Calculated properties

When In₇Cu₅Sc (Imm2) is calculated with r²SCAN, the conventional cell volume (Z = 2) is 474.0 Å³. We ran r²SCAN on yttrium tantalate (I4₁/amd) and found that its volume of the unit cell (24 atoms) is 351.7 Å³ and its volume per atom is 14.66 Å³. We ran r2SCAN+D4 on As₈S₉Cl₂ (P1) and found that its volume of the unit cell (19 atoms) is 522.9 Å³. When Mo₅W₂V (I4/mmm) is calculated with HSE06, the volume of the conventional unit cell (Z = 2) is 243.5 Å³. When Sr₂Ba₃Ge₃ (Fmmm) is calculated with r²SCAN, the cell volume V is 2305 Å³ and the number of formula units Z is 8. When hexagonal close-packed palladium is calculated with PBEsol, the conventional cell volume (2 atoms) is 29.20 Å³. When cubic Laves phase Be₂Ta is calculated with PBE, the volume of the unit cell (24 atoms) is 277.4 Å³. When WTiHf₂C₄ (C2/m) is calculated with SevenNet-0 (machine-learned potential), the cell volume V is 182.2 Å³ and the number of atoms in the cell is 16. When Sc₅Te₃ (P6₃/mcm) is calculated with r²SCAN, the conventional cell volume is 363.8 Å³ and the number of atoms in the cell is 16. When Ga₂Li₂O₃Te (C2) is calculated with HSE06, the unit cell volume is 276.1 Å³ and the number of atoms in the cell is 16. We ran r²SCAN on Ga₂Cd₂Sm (Imma) and found that its cell volume V is 424.8 Å³ and its number of atoms in the cell is 20. When Hg₂BeSSe₂ (Cmc2₁) is calculated with PBEsol, the cell volume (24 atoms) is 549.0 Å³.